| crystal | space group | method | remark | net magnetic moment [μB/formula unit] |
|---|---|---|---|---|
| Cl4KOOs | P-1, triclinic | GAM | another spin order may be lower | 0.99 |
| AuBaBiTl2 | Cmcm, orthorhombic | DFT-r2SCAN | - | 0.00 |
| rock-salt TlBr | Fm-3m | vdW-DF-cx | - | 0.00 |
| LaAg16Ga8Al7Se32 | P-4 | HSEsol | - | 0.00 |
| B2HoRh3 | P6/mmm, hexagonal | DFT-r2SCAN | 4f moments left out | 0.00 |
| cubic Laves phase Ir2Nd | - | MS-B86bl | other calculations of this phase find no net moment | 3.01 |
| NbO8YZr2 | Fmm2, orthorhombic | DFT-r2SCAN | - | 0.00 |
| DyOPZn | R-3m, rhombohedral | DFT-r2SCAN | other calculations of this phase find no net moment | 4.93 |
| CrVO4-type indium vanadate | - | DFT-HSE06 | - | 0.00 |
| Nb2O3S5TiV | Cm, monoclinic | DFT-r2SCAN | another spin order may be lower | 2.12 |
| NTi3 | Cmmm, orthorhombic | DFT-r2SCAN | - | 0.00 |
| TiVB2 | P21/m | DFT-r2SCAN | - | 0.00 |
| As3GaSnZn | C2221, orthorhombic | r²SCAN+rVV10 | - | 0.00 |
| BaMnO6SrTe | F-43m, cubic | TASK | not the ground state | 5.0 |
| Al2As4MgSi | I-42m, tetragonal | r²SCAN+rVV10 | - | 0.00 |
| Ag2AlF7Zn weberite | - | DFT-r2SCAN | - | 0.00 |
| AlMnTh | Imma, orthorhombic | DFT-r2SCAN | - | 0.00 |
| PtRhSb2 | P-6m2, hexagonal | OFR2 | - | 0.00 |
| CoNi5 | Cmmm | DFT-PBEsol | - | 4.82 |
| Al7In5O18 | P-31m, trigonal | DFT-HSE06 | - | 0.00 |
| O12Ta4TiV | Cm, monoclinic | vdW-DF2 | another spin order may be lower | 3.89 |
| Al3Ca2 | Fdd2, orthorhombic | DFT-r2SCAN | - | 0.00 |
| BNaO6Si2 | I41/a, tetragonal | DFT-r2SCAN | - | 0.00 |
| GdInNi | P-62m, hexagonal | DFT-r2SCAN | - | 7.47 |